Simulation summary

r2SCAN meta-GGA run on trigonal Be2BN (P-3m1) finished: electronic density of states at the Fermi level N(EF) = 0.086 per eV per atom
r2SCAN meta-GGA run on tetragonal TiVMn3 (P4/nmm) finished: electronic density of states at the Fermi level N(EF) = 0.64 per eV per atom
r2SCAN+rVV10 run on trigonal InSb5 (P-3m1) finished: electronic density of states at the Fermi level N(EF) = 0.496 per eV per atom
r2SCAN meta-GGA run on tetragonal HfGaSb (I4/mmm) finished: electronic density of states at the Fermi level N(EF) = 0.643 per eV per atom
r2SCAN meta-GGA run on BaCuAg (P-6m2) finished: electronic density of states at the Fermi level N(EF) = 0.388 per eV per atom